First-principles data

| Compound | Symmetry | System | Functional | K0 [GPa] |
|---|---|---|---|---|
| Ba2P6O17 | P21 | - | r2SCAN+rVV10 | 42 |
| tetragonal LaCr₄Al₈ | I4/mmm | - | r2SCAN | 93 |
| Sr2Mg3Ga | R-3m | - | r2SCAN | 31 |
| orthorhombic NbRhPt₄ | Cmmm | - | r2SCAN | 262 |
| tetragonal LaCuGa₂Al₄ | P4/mmm | - | r2SCAN | 88 |
| Mg2Ge2P3N | C2 | - | PBEsol | 81 |
| orthorhombic Ba₂HgSb₂ | Cmc2₁ | - | r2SCAN+rVV10 | 33 |
| LaAgZnAl2 | I-4m2 | - | PBEsol | 82 |
| tetragonal GdPd₂Ge₂ | I4/mmm | - | r2SCAN | 122 |
| orthorhombic LuInO₃ | Ibca | - | r2SCAN | 165 |
| tetragonal SrV₄N₄ | I4/m | - | r2SCAN | 211 |
| hexagonal HfAuAl | P6₃/mmc | - | HSE06 | 143 |
| BaV3O8 | P-1 | - | r2SCAN+U | 52 |
| tetragonal LaTa₂Ir₂ | I4/mmm | - | PBEsol | 168 |
| monoclinic Sc₂GaGe | P2₁/m | - | r2SCAN | 91 |
| Ti3SnN | P4/mmm | - | PBEsol | 167 |
| tetragonal Sr₂MgZn₃Ga₄ | P-4m2 | - | r2SCAN | 55 |
| tetragonal Hf₂Rh₉Sn | P4/mmm | - | r2SCAN | 233 |
| orthorhombic BaNdFeO₄ | Pnma | - | r2SCAN+U | 128 |
| tetragonal MgCoCr₄O₈ | I-4m2 | - | r2SCAN+U | 192 |
| orthorhombic Fe₃Co | Cmcm | - | r2SCAN | 200 |
| Mg3RhCu2 | P4/mmm | - | r2SCAN | 89 |
| orthorhombic Cd₂Zn₂SeTe₃ | Pmm2 | - | Stillinger-Weber (force field) | 52 |
| NiHgC6N6 | Fm-3m | - | PBEsol | 49 |
| monoclinic TiAs₂O₇ | P2₁/c | - | r2SCAN | 31 |
| orthorhombic Sr₃SbAs | Pmmn | - | r2SCAN+rVV10 | 36 |
| tetragonal Ba₂SrCu₂ | P4/mbm | - | r2SCAN | 19 |
| ilmenite NiTiO₃ | R-3 | - | r2SCAN+U | 201 |
| triclinic Zr₂₃S₃₂ | P1 | - | r2SCAN | 85 |
| Gd3As2Te | C2/m | - | r2SCAN | 73 |
| trigonal HfZrNi₂Au₂Al₂ | P-3m1 | m/n superlattice, m = 2, n = 2 | PET-OMat-S (machine-learned potential) | 140 |
| cubic CoNi₃S₄ | P-43m | - | MACE-MPA-0 (machine-learned potential) | 54 |